DFT results

HSE06 hybrid DFT run on Ca6TiO8 in Fm-3m, N-for-O substitution (5-fold site), with 6.25% nitrogen (remark: doubtful: two programs disagree under PBEsol) finished: largest spin moment on one atom = 0.559 μB
PBEsol+SOC run on Ca2MnSbO6 in C2/m, [001]–[010] shear strain: +3.6% (remark: not the ground state) finished: largest spin moment on one atom = 3.552 μB, largest orbital moment on one atom, in size = 0.006 μB
r2SCAN meta-GGA run on Cs2TlVF6, (110) film, about 13 Å thick, with Br for the outermost F finished: largest spin moment on one atom = 1.639 μB
r2SCAN meta-GGA run on K2Ta4V2O13 in C2/m finished: largest spin moment on one atom = 2.500 μB
PBEsol+U run on LiCrS2 in C2/m, at 3 GPa finished: largest spin moment on one atom = 2.780 μB [experiment: LiCrS2 (P-3m1) at ambient pressure: ordered moment = 2.26 μB (for Cr, powder neutron diffraction)]
HSE06 hybrid DFT run on TiVO3 in R3c (remark: not the ground state) finished: largest spin moment on one atom = 2.246 μB, energy of mixing from V2O3 and Ti2O3 in the R-3c structure = -51.95 meV/atom
DFT-LDA run on RbFeSe2 in C2/c finished: largest spin moment on one atom = 2.887 μB [experiment: ordered moment = 2.66 μB (for Fe, moment perpendicular to chain)]
r2SCAN meta-GGA run on BGe11N16 in P1 finished: largest spin moment on one atom = 0.280 μB